According to r²SCAN, Zr3InN (P-1, no. 2) has a magnitude of the N quadrupole coupling constant of 0.197 MHz and a highest N NQR frequency of 0.172 MHz. At the r2SCAN+U+rVV10 level, RbCoBr3 (P63/mmc, no. 194) shows a magnitude of the Co quadrupole coupling constant of 82.6 MHz, a highest Co NQR frequency of 17.7 MHz, an electric field gradient (EFG) V_zz at bromine nuclei of -16.4 ×10²¹ V/m², a Br quadrupolar asymmetry parameter η_Q of 0.49, a magnitude of the Br quadrupole coupling constant of 122 MHz and a highest Br NQR frequency of 63.7 MHz. According to r2SCAN+rVV10, C9H7IN2O (P-1, no. 2) has a magnitude of the I quadrupole coupling constant of 1814 MHz and a highest I NQR frequency of 544 MHz. At the r2SCAN+rVV10 level, BaCaNi (P21/m, no. 11) shows a magnitude of the Ca quadrupole coupling constant of 2.22 MHz, a highest Ca NQR frequency of 0.428 MHz, an electric field gradient (EFG) V_zz at nickel nuclei of 3.09 ×10²¹ V/m², a Ni quadrupolar asymmetry parameter η_Q of 0.19, a magnitude of the Ni quadrupole coupling constant of 12.1 MHz and a highest Ni NQR frequency of 6.10 MHz. According to r²SCAN, CoNi4Rh4 (I4/mmm) has a magnitude of the Ni quadrupole coupling constant of 2.29 MHz, a highest Ni NQR frequency of 1.16 MHz, an electric field gradient (EFG) V_zz at rhodium nuclei of -0.26 ×10²¹ V/m² and a Rh quadrupolar asymmetry parameter η_Q of 0.21. At the r²SCAN level, La6CoRu2 (P21/c) shows a magnitude of the Ru quadrupole coupling constant of 101 MHz and a highest Ru NQR frequency of 30.3 MHz. At the r²SCAN level, SrAl2O(BO3)2 (R-3c, no. 167) shows a magnitude of the Al quadrupole coupling constant of 10.6 MHz, a highest Al NQR frequency of 3.19 MHz, an electric field gradient (EFG) V_zz at boron nuclei of 2.72 ×10²¹ V/m², a B quadrupolar asymmetry parameter η_Q of 0.00, a magnitude of the B quadrupole coupling constant of 2.67 MHz and a highest B NQR frequency of 1.33 MHz. At the r²SCAN level, Rh5CuZn2B2 (P4/mbm, no. 127) shows a magnitude of the Zn quadrupole coupling constant of 3.91 MHz, a highest Zn NQR frequency of 1.10 MHz, an electric field gradient (EFG) V_zz at boron nuclei of 0.58 ×10²¹ V/m², a B quadrupolar asymmetry parameter η_Q of 0.45, a magnitude of the B quadrupole coupling constant of 0.571 MHz and a highest B NQR frequency of 0.295 MHz. At the r²SCAN level, NbVCoPt (Pmmm, no. 47) shows a magnitude of the V quadrupole coupling constant of 2.31 MHz, a highest V NQR frequency of 0.491 MHz, an electric field gradient (EFG) V_zz at cobalt nuclei of 1.83 ×10²¹ V/m², a magnitude of the Co quadrupole coupling constant of 18.6 MHz and a highest Co NQR frequency of 3.99 MHz. At the r²SCAN level, V2Pd9Cu (P4/mmm) shows a magnitude of the Cu quadrupole coupling constant of 4.13 MHz and a highest Cu NQR frequency of 2.07 MHz. At the r²SCAN level, Ni2In-type MnNiGa shows a magnitude of the Ni quadrupole coupling constant of 11.8 MHz, a highest Ni NQR frequency of 5.90 MHz, an electric field gradient (EFG) V_zz at gallium nuclei of 8.32 ×10²¹ V/m², a Ga quadrupolar asymmetry parameter η_Q of 0.00, a magnitude of the Ga quadrupole coupling constant of 34.4 MHz and a highest Ga NQR frequency of 17.2 MHz. According to r²SCAN, Ca2Mn2As2N (I4/mmm, no. 139) has a magnitude of the Mn quadrupole coupling constant of 53.7 MHz, a highest Mn NQR frequency of 16.1 MHz, an electric field gradient (EFG) V_zz at arsenic nuclei of 4.60 ×10²¹ V/m², an As quadrupolar asymmetry parameter η_Q of 0.00, a magnitude of the As quadrupole coupling constant of 34.6 MHz and a highest As NQR frequency of 17.3 MHz.